Simulation summary

With rVV10, we obtain for a 2D sheet of SbAsTe$_{3}$ (space group C2/m) (2L) a cleaving energy of 0.52 J/m2.

Calculations on a 2D sheet of SnZr$_{2}$Hf$_{2}$S$_{10}$ (space group C2/m) (2L) with rVV10 yield a cleaving energy of 0.39 J/m2.

Calculations on a 2D sheet of In$_{2}$BiSb$_{3}$Te$_{9}$ (space group Cm) (2L) with HSE06+D3 yield a cleaving energy of 0.25 J/m2.

Calculations on a 2D sheet of Mg$_{2}$SeI$_{2}$ (space group R$\bar{3}$m) (2L) with r2SCAN+D3(BJ) yield a cleaving energy of 0.22 J/m2.

With r2SCAN+rVV10, we obtain for a 2D sheet of TcAg$_{2}$Br$_{6}$ (space group R$\bar{3}$) (1 ML) a cleaving energy of 0.28 J/m2.

Calculations on a 2D sheet of YbOBr (space group P4/nmm) (1 ML) with rVV10 yield a cleaving energy of 0.35 J/m2.

With r2SCAN+D3(BJ), we obtain for a 2D sheet of InSbS$_{3}$ (space group C2/m) (1 ML) a cleaving energy of 0.28 J/m2.

Calculations on a 2D sheet of P (space group P$\bar{3}$m1) (2L) with r2SCAN+D3(BJ) yield a cleaving energy of 0.30 J/m2.

Calculations on a 2D sheet of SbSe$_{2}$ (space group C2/m) (2L) with PET-OMat-S+D3(BJ) (machine-learned potential) yield a cleaving energy of 0.52 J/m2.

With DFT (LDA), we obtain for a 2D sheet of 1T-CoSe$_{2}$ (1 ML) a cleaving energy of 0.70 J/m2.

With PET-OMat-S+D3(BJ) (machine-learned potential), we obtain for a 2D sheet of GaS (space group C2/m) (3L) a cleaving energy of 0.29 J/m2.

Calculations on a 2D sheet of Sn$_{2}$GeSe$_{6}$ (space group C2/m) (2L) with r2SCAN+D3(BJ) yield a cleaving energy of 0.30 J/m2.

Calculations on a 2D sheet of Sn$_{3}$TiS$_{3}$Se$_{5}$ (space group Pm) (2L) with rVV10 yield a cleaving energy of 0.40 J/m2.

With HSE06+D3, we obtain for a 2D sheet of GaTe (space group R$\bar{3}$m) (3L) a cleaving energy of 0.19 J/m2.

With rev-vdW-DF2, we obtain for a sheet of NbWS4 (space group Cm) (1 layer) a cleaving energy of 0.42 J/m2.

Calculations on a sheet of InGeS3 (space group P-31m) (2 layers) with HSE06+D3 yield a cleaving energy of 0.21 J/m2.

Calculations on a sheet of HfTa2TiSe8 (space group Cm) (2 layers) with r2SCAN+D3(BJ) yield a cleaving energy of 0.45 J/m2.

With r2SCAN+rVV10, we obtain for a 2D sheet of CoSb$_{2}$F$_{12}$ (space group P$\bar{1}$) (1 ML) a cleaving energy of 0.30 J/m2.

Calculations on a 2D sheet of MoTe$_{2}$ (space group P$\bar{6}$m2) (2L) with DFT (LDA) yield a cleaving energy of 0.21 J/m2.

Calculations on a 2D sheet of TiBr$_{2}$ (space group C2/m) (2L) with r2SCAN+D3(BJ) yield a cleaving energy of 0.30 J/m2.

With HSE06+D3, we obtain for a 2D sheet of ZrHfSSe$_{3}$ (space group Cm) (1 ML) a cleaving energy of 0.24 J/m2.

With HSE06+D3, we obtain for a 2D sheet of SnLa$_{2}$I$_{2}$ (space group P$\bar{3}$m1) (1 ML) a cleaving energy of 0.14 J/m2.

With r2SCAN+D3(BJ), we obtain for a sheet of Sb4STe5 (space group Cm) (1 layer) a cleaving energy of 0.31 J/m2.

Calculations on a 2D sheet of Ti$_{2}$ZrHfS$_{8}$ (space group C2/m) (1 ML) with HSE06+D3 yield a cleaving energy of 0.25 J/m2.

Calculations on a 2D sheet of PbGe$_{2}$Br$_{6}$ (space group C2/m) (1 ML) with rVV10 yield a cleaving energy of 0.24 J/m2.

With rVV10, we obtain for a 2D sheet of SiS (space group Cmc2$_{1}$) (1 ML) a cleaving energy of 0.32 J/m2.

Calculations on a 2D sheet of MoCu$_{2}$Cl$_{6}$ (space group R$\bar{3}$) (1 ML) with rev-vdW-DF2 yield a cleaving energy of 0.27 J/m2.

With r2SCAN+D3(BJ)-ATM, we obtain for a 2D sheet of TaSn$_{2}$TiS$_{8}$ (space group P2/m) (1 ML) a cleaving energy of 0.26 J/m2.

With r2SCAN+D3(BJ), we obtain for a 2D sheet of MoWNbSe$_{6}$ (space group Cm) (1 ML) a cleaving energy of 0.50 J/m2.

With HSE06+D3, we obtain for a 2D sheet of BSe (space group P$\bar{3}$m1) (3L) a cleaving energy of 0.22 J/m2.

Calculations on a 2D sheet of Mo$_{3}$W$_{2}$S$_{5}$Se$_{5}$ (space group Cm) (1 ML) with rVV10 yield a cleaving energy of 0.46 J/m2.

With HSE06+D3, we obtain for a 2D sheet of SbGaSe$_{2}$Te (space group Pm) (1 ML) a cleaving energy of 0.23 J/m2.